First-principles data

[PW91] Sc₃BSn (R3̄m): unit cell volume (hexagonal axes, Z = 3) = 301.7 Å³
[r2SCAN] Ti2NbNi (P4/mmm): cell volume V = 61.32 Å³, number of atoms in the cell = 4
[vdW-DF3-opt2] filled skutterudite LaFe₄Sb₁₂: unit cell volume = 762.6 Å³, number of atoms in the cell = 34
[HSE06] ordered Mg₀.₂₅Zn₀.₇₅Te (P4̄m2): unit cell volume = 241.3 Å³, number of atoms in the cell = 8, volume per atom = 30.16 Å³
[PBE] niobium(IV) sulfide (R3m): unit cell volume (hexagonal axes, 9 atoms) = 199.3 Å³
[r2SCAN] Zn₉In(CN₂)₁₀ (P1): unit-cell volume = 1060 Å³, number of atoms in the cell = 80, volume per atom = 13.25 Å³
[r2SCAN+rVV10] K3OsN3 (C2/m): unit cell volume (Z = 4) = 526.4 Å³, volume per atom = 18.80 Å³
[r2SCAN+rVV10] Ta₂VFe₃Sb₃ (Imm2): unit-cell volume (Z = 2) = 300.1 Å³, volume per atom = 16.67 Å³